Simulation summary

orthorhombic NaTl$_4$I$_5$ (sodium thallium iodide) (space group #71); r2SCAN+rVV10; Na-site V$_{zz}$ 0.41 ×10²¹ V/m²; quadrupole asymmetry parameter for sodium 0.47; magnitude of C$_Q$(Na) 1.04 MHz; position of the highest-frequency peak in the sodium NQR spectrum 0.538 MHz
tetragonal Ba$_4$TiAs$_4$ (barium titanium arsenide) (space group #137); r2SCAN+rVV10; Ba-site V$_{zz}$ 4.08 ×10²¹ V/m²; quadrupole asymmetry parameter for barium 0.57; magnitude of C$_Q$(Ba) 23.3 MHz; position of the highest-frequency peak in the barium NQR spectrum 12.3 MHz; Ti-site V$_{zz}$ 1.06 ×10²¹ V/m²; quadrupole asymmetry parameter for titanium 0.00
tetragonal W-Pt-Cu compound WPt$_{14}$Cu (space group #123); DFT-r2SCAN; W-site V$_{zz}$ -3.17 ×10²¹ V/m²; quadrupole asymmetry parameter for tungsten 0.00; Cu-site V$_{zz}$ 0.79 ×10²¹ V/m²; quadrupole asymmetry parameter for copper 0.00; magnitude of C$_Q$(Cu) 4.18 MHz; position of the highest-frequency peak in the copper NQR spectrum 2.09 MHz
monoclinic Gd$_4$NCl$_5$ (space group #12); DFT-r2SCAN; N-site V$_{zz}$ 1.43 ×10²¹ V/m²; quadrupole asymmetry parameter for nitrogen 0.92; magnitude of C$_Q$(N) 0.708 MHz; position of the highest-frequency peak in the nitrogen NQR spectrum 0.694 MHz
tetragonal Y-Rh-Ga compound Y$_3$Rh$_5$Ga$_2$ (space group #127); DFT-r2SCAN; Ga-site V$_{zz}$ -3.28 ×10²¹ V/m²; quadrupole asymmetry parameter for gallium 0.08; magnitude of C$_Q$(Ga) 13.6 MHz; position of the highest-frequency peak in the gallium NQR spectrum 6.78 MHz
tetragonal Zr-Zn-Al compound ZrZn$_2$Al$_5$ (space group #139); DFT-r2SCAN; Zr-site V$_{zz}$ -0.90 ×10²¹ V/m²; quadrupole asymmetry parameter for zirconium 0.00; magnitude of C$_Q$(Zr) 3.85 MHz; position of the highest-frequency peak in the zirconium NQR spectrum 1.15 MHz; Zn-site V$_{zz}$ -1.04 ×10²¹ V/m²; quadrupole asymmetry parameter for zinc 0.00
Rh2CuIn (space group P4/mmm); DFT-r2SCAN; Rh-site V$_{zz}$ 1.11 ×10²¹ V/m²; quadrupole asymmetry parameter for rhodium 0.00; Cu-site V$_{zz}$ 2.21 ×10²¹ V/m²; quadrupole asymmetry parameter for copper 0.00; magnitude of C$_Q$(Cu) 11.7 MHz; position of the highest-frequency peak in the copper NQR spectrum 5.87 MHz
Tl2Pb3CeSe6 (space group C2/m); r2SCAN+rVV10; Tl-site V$_{zz}$ 2.30 ×10²¹ V/m²; quadrupole asymmetry parameter for thallium 0.81
orthorhombic C$_6$H$_7$BrN$_2$O$_2$ (space group #43); r2SCAN+rVV10; Br-site V$_{zz}$ -5.29 ×10²¹ V/m²; quadrupole asymmetry parameter for bromine 0.18; magnitude of C$_Q$(Br) 39.5 MHz; position of the highest-frequency peak in the bromine NQR spectrum 19.9 MHz
triclinic Ag-In-Ga compound Ag$_4$In$_5$Ga$_2$ (space group #2); DFT-r2SCAN; Ga-site V$_{zz}$ -5.12 ×10²¹ V/m²; quadrupole asymmetry parameter for gallium 0.17; magnitude of C$_Q$(Ga) 21.1 MHz; position of the highest-frequency peak in the gallium NQR spectrum 10.6 MHz
tetragonal Y-Ru-Au compound Y$_2$RuAu (space group #123); DFT-r2SCAN; Y-site V$_{zz}$ 2.52 ×10²¹ V/m²; quadrupole asymmetry parameter for yttrium 0.71; Ru-site V$_{zz}$ -7.22 ×10²¹ V/m²; quadrupole asymmetry parameter for ruthenium 0.00; magnitude of C$_Q$(Ru) 80.3 MHz; position of the highest-frequency peak in the ruthenium NQR spectrum 24.1 MHz
hexagonal Ti$_4$AlPN$_2$ (space group #187); DFT-r2SCAN; Al-site V$_{zz}$ -4.37 ×10²¹ V/m²; quadrupole asymmetry parameter for aluminum 0.00; magnitude of C$_Q$(Al) 15.5 MHz; position of the highest-frequency peak in the aluminum NQR spectrum 4.65 MHz; P-site V$_{zz}$ -2.72 ×10²¹ V/m²; quadrupole asymmetry parameter for phosphorus 0.00
orthorhombic Fe-Ni-Ga compound Fe$_2$Ni$_5$Ga (space group #69); DFT-r2SCAN; Fe-site V$_{zz}$ -2.69 ×10²¹ V/m²; quadrupole asymmetry parameter for iron 0.79; Ga-site V$_{zz}$ 0.54 ×10²¹ V/m²; quadrupole asymmetry parameter for gallium 0.22; magnitude of C$_Q$(Ga) 2.22 MHz; position of the highest-frequency peak in the gallium NQR spectrum 1.12 MHz
trigonal Hf(HPO$_3$)$_2$ (space group #147); r2SCAN+rVV10; Hf-site V$_{zz}$ 6.73 ×10²¹ V/m²; quadrupole asymmetry parameter for hafnium 0.00; magnitude of C$_Q$(Hf) 549 MHz; position of the highest-frequency peak in the hafnium NQR spectrum 118 MHz; H-site V$_{zz}$ 1.73 ×10²¹ V/m²; quadrupole asymmetry parameter for hydrogen 0.00
Sr2MgNiSn6 (space group P-3m1); DFT-r2SCAN; Sr-site V$_{zz}$ -0.13 ×10²¹ V/m²; quadrupole asymmetry parameter for strontium 0.00; magnitude of C$_Q$(Sr) 0.940 MHz; position of the highest-frequency peak in the strontium NQR spectrum 0.157 MHz; Mg-site V$_{zz}$ 0.05 ×10²¹ V/m²; quadrupole asymmetry parameter for magnesium 0.00
cubic SnI$_4$ (tin iodide) (space group #215); r2SCAN+rVV10; Sn-site V$_{zz}$ 0.00 ×10²¹ V/m²; I-site V$_{zz}$ 85.7 ×10²¹ V/m²; quadrupole asymmetry parameter for iodine 0.00; magnitude of C$_Q$(I) 1426 MHz; position of the highest-frequency peak in the iodine NQR spectrum 428 MHz
hexagonal Mg-Ir-Zn compound Mg$_2$Ir$_3$Zn (space group #194); DFT-r2SCAN; Mg-site V$_{zz}$ -0.78 ×10²¹ V/m²; quadrupole asymmetry parameter for magnesium 0.00; magnitude of C$_Q$(Mg) 3.77 MHz; position of the highest-frequency peak in the magnesium NQR spectrum 1.13 MHz; Zn-site V$_{zz}$ -8.91 ×10²¹ V/m²; quadrupole asymmetry parameter for zinc 0.00
orthorhombic ordered Ba$_{0.75}$Sr$_{0.25}$O (space group #65); DFT-r2SCAN; Sr-site V$_{zz}$ 1.51 ×10²¹ V/m²; quadrupole asymmetry parameter for strontium 0.32; magnitude of C$_Q$(Sr) 11.1 MHz; position of the highest-frequency peak in the strontium NQR spectrum 1.84 MHz
(NH4)2VOF4 (space group Pna21); r2SCAN+U+rVV10; V-site V$_{zz}$ 6.01 ×10²¹ V/m²; quadrupole asymmetry parameter for vanadium 0.17; magnitude of C$_Q$(V) 7.56 MHz; position of the highest-frequency peak in the vanadium NQR spectrum 1.61 MHz; O-site V$_{zz}$ -1.12 ×10²¹ V/m²; quadrupole asymmetry parameter for oxygen 0.41
monticellite (CaMgSiO$_4$); DFT-r2SCAN; Ca-site V$_{zz}$ 3.02 ×10²¹ V/m²; quadrupole asymmetry parameter for calcium 0.08; magnitude of C$_Q$(Ca) 2.98 MHz; position of the highest-frequency peak in the calcium NQR spectrum 0.639 MHz; Mg-site V$_{zz}$ -1.36 ×10²¹ V/m²; quadrupole asymmetry parameter for magnesium 0.45
triclinic BaV$_{13}$O$_{18}$ (barium vanadium oxide) (space group #1); r2SCAN+U; Ba-site V$_{zz}$ 2.16 ×10²¹ V/m²; quadrupole asymmetry parameter for barium 0.42; magnitude of C$_Q$(Ba) 12.3 MHz; position of the highest-frequency peak in the barium NQR spectrum 6.36 MHz
C6H18Cl4P2Si (space group P21/c); r2SCAN+rVV10; Si-site V$_{zz}$ -4.44 ×10²¹ V/m²; quadrupole asymmetry parameter for silicon 0.17; P-site V$_{zz}$ -4.20 ×10²¹ V/m²; quadrupole asymmetry parameter for phosphorus 0.01
SrYPd4In2 (space group P-6m2); DFT-r2SCAN; In-site V$_{zz}$ 18.5 ×10²¹ V/m²; quadrupole asymmetry parameter for indium 0.00; magnitude of C$_Q$(In) 345 MHz; position of the highest-frequency peak in the indium NQR spectrum 57.5 MHz
monoclinic SrSc$_2$F$_8$ (strontium scandium fluoride) (space group #12); DFT-r2SCAN; Sr-site V$_{zz}$ 2.43 ×10²¹ V/m²; quadrupole asymmetry parameter for strontium 0.54; magnitude of C$_Q$(Sr) 17.9 MHz; position of the highest-frequency peak in the strontium NQR spectrum 2.92 MHz; Sc-site V$_{zz}$ 1.72 ×10²¹ V/m²; quadrupole asymmetry parameter for scandium 0.05
orthorhombic Ta-Ru-Rh compound Ta$_5$Ru$_6$Rh (space group #71); DFT-r2SCAN; Rh-site V$_{zz}$ -3.76 ×10²¹ V/m²; quadrupole asymmetry parameter for rhodium 0.11
Na3Ac2BiS6 (space group C2/m); r2SCAN+rVV10; Bi-site V$_{zz}$ -2.36 ×10²¹ V/m²; quadrupole asymmetry parameter for bismuth 0.27; magnitude of C$_Q$(Bi) 24.1 MHz; position of the highest-frequency peak in the bismuth NQR spectrum 3.99 MHz; Ac-site V$_{zz}$ 10.6 ×10²¹ V/m²; quadrupole asymmetry parameter for actinium 0.13
cubic Fr$_2$NaMoI$_6$ (francium sodium molybdenum iodide) (space group #225); r2SCAN+U+rVV10; Fr-site V$_{zz}$ 0.013 ×10²¹ V/m²; quadrupole asymmetry parameter for francium 0.00; Na-site V$_{zz}$ 0.00 ×10²¹ V/m²; Mo-site V$_{zz}$ -0.01 ×10²¹ V/m²; quadrupole asymmetry parameter for molybdenum 0.00; magnitude of C$_Q$(Mo) 0.0056 MHz
monoclinic ordered La$_3$SbSe$_{1.5}$S$_{0.5}$ (space group #12); r2SCAN+rVV10; Sb-site V$_{zz}$ 0.83 ×10²¹ V/m²; quadrupole asymmetry parameter for antimony 0.40; magnitude of C$_Q$(Sb) 10.9 MHz; position of the highest-frequency peak in the antimony NQR spectrum 3.19 MHz; S-site V$_{zz}$ -1.32 ×10²¹ V/m²; quadrupole asymmetry parameter for sulfur 0.11
AgZn2AlS4 (space group I-42m); DFT-r2SCAN; Ag-site V$_{zz}$ 3.08 ×10²¹ V/m²; quadrupole asymmetry parameter for silver 0.00; Zn-site V$_{zz}$ 1.25 ×10²¹ V/m²; quadrupole asymmetry parameter for zinc 0.00; magnitude of C$_Q$(Zn) 3.69 MHz; position of the highest-frequency peak in the zinc NQR spectrum 1.11 MHz
hexagonal La$_5$Ge$_3$P (space group #193); DFT-r2SCAN; Ge-site V$_{zz}$ 7.22 ×10²¹ V/m²; quadrupole asymmetry parameter for germanium 0.23; magnitude of C$_Q$(Ge) 34.2 MHz; position of the highest-frequency peak in the germanium NQR spectrum 5.68 MHz; P-site V$_{zz}$ -0.90 ×10²¹ V/m²; quadrupole asymmetry parameter for phosphorus 0.00
monoclinic C$_{16}$H$_{16}$ClMnN$_2$O$_3$ (space group #4); r2SCAN+rVV10; Mn-site V$_{zz}$ 2.11 ×10²¹ V/m²; quadrupole asymmetry parameter for manganese 0.63; magnitude of C$_Q$(Mn) 16.9 MHz; position of the highest-frequency peak in the manganese NQR spectrum 4.74 MHz; Cl-site V$_{zz}$ 5.97 ×10²¹ V/m²; quadrupole asymmetry parameter for chlorine 0.18
triclinic C$_{11}$H$_9$N$_5$S (space group #2); r2SCAN+rVV10; S-site V$_{zz}$ 21.8 ×10²¹ V/m²; quadrupole asymmetry parameter for sulfur 0.69; magnitude of C$_Q$(S) 36.5 MHz; position of the highest-frequency peak in the sulfur NQR spectrum 19.6 MHz